Calculated properties

compound & symmetry & system & theory & remark & result & experimental value \\
\hline
TiV2Ga3 & Cmmm & -1.2% uniaxial strain along [010] & PBEsol+DMFT & - & Sommerfeld coefficient 9.276 mJ/(mol K²) & - \\
Cu4Ni4Ru & I4/mmm & - & PBEsol+DMFT & - & Sommerfeld coefficient 80.469 mJ/(mol K²) & - \\
Ga4La3 & Immm & - & DFT (r2SCAN) & - & E_above_hull 1 meV atom⁻¹; cohesive energy of the solid 4.05 eV/atom; Fermi-level density of states 0.51 per eV per atom; band-structure Sommerfeld coefficient γ_band 8.47 mJ/(mol K²); mass per unit volume 6.27 g cm⁻³ & - \\
CoScZnZr & P4mm & - & DFT (r2SCAN) & - & E_above_hull 22 meV atom⁻¹; cohesive energy of the solid 4.32 eV/atom; Fermi-level density of states 0.43 per eV per atom; band-structure Sommerfeld coefficient γ_band 4.08 mJ/(mol K²); mass per unit volume 6.24 g cm⁻³ & - \\
Ga2GeMgN4 & Pmn21 & - & r2SCAN, harmonic & - & ratio of the frequencies just above and just below the lowest phonon gap in r2SCAN (1 for a gapless spectrum) 1.24; r2SCAN ZPE 80.6 meV atom⁻¹; phonon entropy at 298 K calculated with r2SCAN 120.8 J/(mol K) & - \\
beta-strontium orthosilicate (Sr2SiO4) & P21/c & - & r2SCAN, harmonic & - & ratio of the frequencies just above and just below the lowest phonon gap in r2SCAN (1 for a gapless spectrum) 1.06; r2SCAN ZPE 69.6 meV atom⁻¹; phonon entropy at 298 K calculated with r2SCAN 152.6 J/(mol K) & standard entropy = 153 J/(mol K) (monoclinic) \\
PdNi3S4 & P-43m & - & PBEsol+DMFT & - & Sommerfeld coefficient 22.176 mJ/(mol K²) & - \\
Se7Sn5 & C2/m & - & r2SCAN+rVV10 & - & E_above_hull 28 meV atom⁻¹; cohesive energy of the solid 3.45 eV/atom; Fermi-level density of states 0.19 per eV per atom; band-structure Sommerfeld coefficient γ_band 5.3 mJ/(mol K²); mass per unit volume 5.94 g cm⁻³; spin-orbit-corrected formation energy per atom -0.426 eV/atom & - \\
D023-vanadium trialuminide (VAl3) & - & - & DFT (r2SCAN) & - & E_above_hull 77 meV atom⁻¹; cohesive energy of the solid 4.12 eV/atom; Fermi-level density of states 0.49 per eV per atom; band-structure Sommerfeld coefficient γ_band 4.60 mJ/(mol K²); mass per unit volume 3.78 g cm⁻³ & - \\
ScTi5W2Zn4 & I4/mmm & - & PBEsol+DMFT & - & Sommerfeld coefficient 36.95 mJ/(mol K²) & - \\
C4GeMoW2 & P3m1 & ε_biax = -1% in the (11-20) plane & PBEsol+DMFT & - & Sommerfeld coefficient 7.992 mJ/(mol K²) & - \\
MnFe3P2 & Pmc21 & - & DFT (r2SCAN) & - & E_above_hull 27 meV atom⁻¹; cohesive energy of the solid 4.40 eV/atom; Fermi-level density of states 0.55 per eV per atom; band-structure Sommerfeld coefficient γ_band 7.74 mJ/(mol K²); mass per unit volume 6.95 g cm⁻³ & - \\
Ge6Rh7Zr4 & Im-3m & - & DFT (r2SCAN) & - & E_above_hull 0.0 meV atom⁻¹; cohesive energy of the solid 5.86 eV/atom; Fermi-level density of states 0.31 per eV per atom; band-structure Sommerfeld coefficient γ_band 12.4 mJ/(mol K²); mass per unit volume 9.32 g cm⁻³ & - \\
Co4Fe3Ni & P-4m2 & at 6 gigapascals & PBEsol+DMFT & - & Sommerfeld coefficient 107.76 mJ/(mol K²) & - \\
Cu2O4Sc & C2/c & - & DFT (r2SCAN) & - & vibrational entropy at 50 K 4.2 J/(mol K); vibrational entropy at 100 K 23.1 J/(mol K); vibrational entropy at 200 K 73.5 J/(mol K); vibrational entropy at 298 K 121.1 J/(mol K); vibrational entropy at 600 K 225.4 J/(mol K); vibrational entropy at 1000 K 310.1 J/(mol K) & - \\
Tb(SO4)F·H2O & P21/c & - & DFT (r2SCAN) & - & vibrational entropy at 50 K 12 J/(mol K); vibrational entropy at 100 K 45 J/(mol K); vibrational entropy at 200 K 111 J/(mol K); vibrational entropy at 298 K 167 J/(mol K); vibrational entropy at 600 K 293 J/(mol K); vibrational entropy at 1000 K 402 J/(mol K) & - \\
Sc3ZrGa12 & P4/mmm & - & DFT (r2SCAN) & - & E_above_hull 6 meV atom⁻¹; cohesive energy of the solid 3.75 eV/atom; Fermi-level density of states 0.37 per eV per atom; band-structure Sommerfeld coefficient γ_band 14.1 mJ/(mol K²); mass per unit volume 6.51 g cm⁻³ & - \\
GdRe4Si2 & Pnnm & - & DFT (r2SCAN) & - & E_above_hull 0.0 meV atom⁻¹; cohesive energy of the solid 6.72 eV/atom; Fermi-level density of states 0.37 per eV per atom; band-structure Sommerfeld coefficient γ_band 6.02 mJ/(mol K²); mass per unit volume 14.15 g cm⁻³; spin-orbit-corrected formation energy per atom -0.478 eV/atom & - \\
Ta4MoMn & P4/mmm & - & DFT (r2SCAN) & - & E_above_hull 23 meV atom⁻¹; cohesive energy of the solid 6.88 eV/atom; Fermi-level density of states 0.56 per eV per atom; band-structure Sommerfeld coefficient γ_band 7.98 mJ/(mol K²); mass per unit volume 14.85 g cm⁻³; spin-orbit-corrected formation energy per atom -0.114 eV/atom & - \\
SrZn3 & Cmcm & - & DFT (r2SCAN) & - & E_above_hull 18 meV atom⁻¹; cohesive energy of the solid 1.79 eV/atom; Fermi-level density of states 0.41 per eV per atom; band-structure Sommerfeld coefficient γ_band 3.84 mJ/(mol K²); mass per unit volume 5.43 g cm⁻³ & - \\
Al2CoZr6 & P-62m & - & DFT (r2SCAN) & - & E_above_hull 9 meV atom⁻¹; cohesive energy of the solid 5.45 eV/atom; Fermi-level density of states 0.99 per eV per atom; band-structure Sommerfeld coefficient γ_band 21.06 mJ/(mol K²); mass per unit volume 6.04 g cm⁻³ & density = 6.08 g/cm³ (β1-K2UF6 type, X-ray density, X-ray powder diffraction) \\
LuMgNO & P4/mmm & - & DFT (PBEsol) & - & S(298.15 K) 87.04 J/(mol K) & - \\
Nb4SiTe4 & Pbam & - & r2SCAN+rVV10 & - & vibrational entropy at 50 K 34.2 J/(mol K); vibrational entropy at 100 K 104.4 J/(mol K); vibrational entropy at 200 K 219.6 J/(mol K); vibrational entropy at 298 K 299.7 J/(mol K); vibrational entropy at 600 K 450.0 J/(mol K); vibrational entropy at 1000 K 562.5 J/(mol K) & - \\
Co2CuPdPtSi & Pmm2 & (1,1) superlattice & PBEsol+DMFT & - & Sommerfeld coefficient 50.220 mJ/(mol K²) & - \\
GeHfTi & P4/nmm & - & PBEsol+DMFT & - & Sommerfeld coefficient 6.975 mJ/(mol K²) & - \\
sodium tetrahydroxozincate (Na2Zn(OH)4) & P21/c & - & DFT (r2SCAN) & - & vibrational entropy at 50 K 14 J/(mol K); vibrational entropy at 100 K 54 J/(mol K); vibrational entropy at 200 K 132 J/(mol K); vibrational entropy at 298 K 197 J/(mol K); vibrational entropy at 600 K 336 J/(mol K); vibrational entropy at 1000 K 452 J/(mol K) & - \\
monoclinic lutetium oxyfluoride (LuOF) & - & element: F & r2SCAN+rVV10, harmonic & - & ratio of the frequencies just above and just below the lowest phonon gap in r2SCAN (1 for a gapless spectrum) 1.08; r2SCAN ZPE 55.1 meV atom⁻¹; phonon entropy at 298 K calculated with r2SCAN 69.3 J/(mol K); centroid of the F-projected phonon DOS calculated with r2SCAN 274 cm-1; F-sublattice mean force constant at the r2SCAN level 99 N/m; 1D u_rms(F) at 0 K (r2SCAN) 0.0639 Å & - \\
AlNTi2 & P63/mmc & - & PBEsol+DMFT & - & Sommerfeld coefficient 5.200 mJ/(mol K²) & Sommerfeld coefficient = 5.92 mJ/(mol K²) (MAX phase, low-temperature heat capacity) \\
Sc2SbSe & P4/mmm & - & PET-OMAD-S (machine-learned potential) & - & S(298.15 K) 136.24 J/(mol K) & - \\
amorphous Ti71Pb20Nb9 oxide & - & - & r2SCAN+rVV10 & a learned potential made the glass & S_vib at room temperature 2.44 k_B per atom; zero-point vibrational energy 68.9 meV atom⁻¹ & - \\
V12CuGe3 & Pmmm & - & DFT (r2SCAN) & - & E_above_hull 24 meV atom⁻¹; cohesive energy of the solid 4.74 eV/atom; Fermi-level density of states 1.04 per eV per atom; band-structure Sommerfeld coefficient γ_band 39.4 mJ/(mol K²); mass per unit volume 6.96 g cm⁻³ & - \\
AuF2 & Immm & - & r2SCAN+rVV10 & - & vibrational entropy at 50 K 14.7 J/(mol K); vibrational entropy at 100 K 35.4 J/(mol K); vibrational entropy at 200 K 69.9 J/(mol K); vibrational entropy at 298 K 95.4 J/(mol K); vibrational entropy at 600 K 144.6 J/(mol K); vibrational entropy at 1000 K 182.1 J/(mol K) & - \\